We ran r²SCAN+rVV10 with HSE06 band edges on Sn vacancy in Ag2CdSnSe2S2 (Fmm2) (in the growth that favours it most) and found that its ΔH$_f$ (E$_F$ = E$_{VBM}$ + E$_g$/2) is 2.56 eV.
When a V$_{H}$ center in potassium germyl (P2$_1$/m, no. 11) (2e site (0.72, 0.25, 0.84), in equilibrium with the decomposition products of the host) is calculated with r²SCAN with HSE06 band edges (remark: From another starting structure this defect rearranged the whole cell, so a lower form exists, its energies are upper limits, and its levels may be wrong), the ΔH$_f$ (E$_F$ = E$_{VBM}$ + E$_g$/2) is 0.77 eV.
We ran r²SCAN+rVV10 with HSE06 band edges on interstitial Te in LaSb3Te6 (P21/m) (in the growth that favours it most) and found that its ΔH$_f$ (E$_F$ = E$_{VBM}$ + E$_g$/2) is 1.21 eV.
When Cl on O's site in C7H7LiO4 (P21/c) (site 4e at 0.07 0.14 0.79, in equilibrium with the phases into which the crystal would decompose) is calculated with r²SCAN+rVV10 with HSE06 band edges (remark: further charges may be stable), the ΔH$_f$ (E$_F$ = E$_{VBM}$ + E$_g$/2) is 2.06 eV.